DFT results

Q: What does r2SCAN meta-GGA give for rock-salt BP?
A: The conventional cell volume (Z = 4) is 80.44 Å³.

Task: estimate the DFT-LDA result for the cesium yttrium bromide CsY2Br7 (Cmmm, #65).
Answer: unit cell volume 669.5 Å³, number of atoms in the cell 20 and volume per atom 33.47 Å³